DFT results

In2Cd2Se5 (space group Pm) / r2SCAN+rVV10 / cell volume V 502.9 Å³ / number of formula units Z 2 / volume per atom 27.94 Å³
TaHfB4 (space group P6/mmm) / DFT-HSE06 / volume of the unit cell (Z = 1) 56.63 Å³
TaAlCaO5 (space group C2/c) / DFT-HSE06 / cell volume (Z = 4) 405.1 Å³
Al2LuLaO6 (space group R32) / DFT-PBE / unit cell volume (hexagonal axes, 30 atoms) 321.6 Å³
magnesium sulfate (space group Cmcm) / DFT-r2SCAN / volume of the unit cell 261.7 Å³ / number of formula units Z 4 / volume per atom 10.90 Å³
VTa5N3 (space group Cm) / DFT-PBE / volume of the conventional unit cell (Z = 2) 234.8 Å³
Cu3Au-type Ni3Pt / BEEF-vdW / volume of the unit cell 49.62 Å³ / number of atoms in the cell 4
Pt4Ba3Sb4 (space group Immm) / r2SCAN+rVV10 / unit cell volume 593.1 Å³ / number of formula units Z 2
Au2PbO5 (space group Pmn21) / r2SCAN+rVV10 / conventional cell volume 427.2 Å³ / number of atoms in the cell 32 / volume per atom 13.35 Å³
B1 tantalum carbide / DFT-PBEsol / conventional cell volume (Z = 4) 87.75 Å³
Mg4SiGeO8 (space group F-43m) / DFT (LDA) / unit cell volume 528.8 Å³ / number of formula units Z 4
Mg2Zn3SSe4 (space group R3m) / LDA+U / conventional cell volume (hexagonal axes) 663.7 Å³ / number of formula units Z 3 / volume per atom 22.12 Å³
gold diantimonide (space group Pnnm) / PET-OMAD-S (machine-learned potential) / volume of the unit cell 155.0 Å³ / number of atoms in the cell 6
PdLu4Ge8 (space group Pmm2) / CHGNet 0.3.0 (machine-learned potential) / unit cell volume (Z = 1) 261.1 Å³
Ga2Cu2CaSr (space group P-3m1) / DFT-r2SCAN / volume of the unit cell 132.2 Å³ / number of atoms in the cell 6
Cu3ZnO4 (space group P-1) / DFT-r2SCAN / unit cell volume (8 atoms) 80.88 Å³ / volume per atom 10.11 Å³
Ni3CuO4 (space group Cmmm) / r2SCAN+U / unit cell volume 148.5 Å³ / number of formula units Z 2
Cu3ScY2O6 (space group C2/m) / DFT-HSE06 / unit-cell volume 346.6 Å³ / number of atoms in the cell 24
Be2Ir3Dy (space group P6/mmm) / DFT-r2SCAN / conventional cell volume (6 atoms) 85.98 Å³ / volume per atom 14.33 Å³
MoCr7Ho8O32 (space group I222) / DFT-r2SCAN / conventional cell volume 1259 Å³ / number of formula units Z 2
Bi2AuAgBa2 (space group P-6m2) / DFT-r2SCAN / unit cell volume 199.4 Å³ / number of atoms in the cell 6
TlErSe2 (space group R-3m) / DFT-PBEsol / cell volume (hexagonal axes, Z = 3) 328.1 Å³
GaIn2Sb3 (space group I-4m2) / PET-OMAD-S (machine-learned potential) / volume of the unit cell 390.1 Å³ / number of atoms in the cell 12
AuRh2Ru (space group P4/mmm) / DFT-r2SCAN / volume of the unit cell (4 atoms) 58.36 Å³ / volume per atom 14.59 Å³